DFT results

Crystal  Symmetry  System  Functional  Thermopower at 900 K for a doping level of 1e+18 cm⁻³ [μV/K]  Thermopower at 900 K for a doping level of 1e+19 cm⁻³ [μV/K]  Thermopower at 900 K for a doping level of 1e+20 cm⁻³ [μV/K]  Thermopower at 900 K for a doping level of 1e+21 cm⁻³ [μV/K]
Mg6HfO8  Fm-3m, no. 225  hole carriers  HSE06 + spin-orbit coupling  859  660  462  263